DFT results

## CsK2NaGe2Si2 [Pnma]
r2SCAN results
calculated Eg: 1.76 eV

## SnHfSi2O7 [C2]
MS-PBEl results
effective mass of electrons: 1.20 m0

## MgAl2Se4 [R-3m]
r2SCAN+rVV10 results
cell volume per atom: 23.9 Å³ per atom

## CaCrMnP2 [I-4m2]
r2SCAN results
remark: doubtful: it relaxed to a cell whose proportions differ from the given one's by over 8%
cell volume per atom: 16.6 Å³ per atom

## InAlO3 [P6_3/mmc]
r2SCAN results
static k value: 9.9

## La2O2Te [P-3m1]
HSE06 results
remark: without LO-TO splitting
highest phonon wavenumber at q = 0 (without LO–TO splitting): 391 cm^-1

## LaMgCuGa [F-43m]
r2SCAN results
bulk elastic modulus: 62 GPa

## LiBe4N3 [P3m1]
AFQMC on cohesion (with the RPA's size correction) results
AFQMC atomization energy per atom: 4.88 eV per atom
proportion of the cohesion energy arising from correlation effects: 31 %

## melilite-type Ba2FeGe2O7
r2SCAN+U results
effective mass of electrons: 0.46 m0

## Sc3Au2Ga [P4/mmm]
HSE06 results
near-Fermi-level density of states (DOS, window half-width ≈ 0.2 eV): 0.385 states/eV per atom

## Ca4Ag2Ge [R-3m]
r2SCAN results
maximum ρλ over the transport axes: 32.7 ×10⁻¹⁶ Ω m²

## Sr8RhSi2O14 [C2], evaluated at temperature T = 300 K
r2SCAN results
κL: 0.98 W/(m·K)
isotope-pure lattice thermal conductivity (LTC): 0.99 W/(m·K)
phonon thermal conductivity for a grain size of 100 nm: 0.93 W/(m·K)
thermal diffusivity α (lattice only): 0.44 mm²/s
volumetric heat capacity at constant volume: 2.26 MJ/(m³ K)
anharmonic phonon linewidth as a percentage of phonon frequency (weighted by heat capacity): 6.1

## CaSi(PO4)2 [P-3]
r2SCAN results
EFG Vzz (Ca): 1.05 ×10²¹ V/m²
ηQ(Ca): 0.00
absolute value of the nuclear quadrupole coupling constant of calcium: 1.04 MHz
highest Ca NQR frequency: 0.222 MHz
EFG Vzz (Si): -0.083 ×10²¹ V/m²
ηQ(Si): 0.00

## MoB2(01-12) on cubic HfO2(111)
r2SCAN+rVV10 results
remark: this method failed a lab check: work of separation
work per unit area to separate the interface into two free surfaces: 1.88 J m-2

## Ba4TeS3 [Pm-3m]
PBEsol results
cell volume per atom: 34.5 Å³ per atom

## Sn3GeSi6 [R3m], under +2.25% shear between [0001] and [11-20]
r2SCAN results
remark: without LO-TO splitting
highest phonon wavenumber at q = 0 (without LO–TO splitting): 464 cm^-1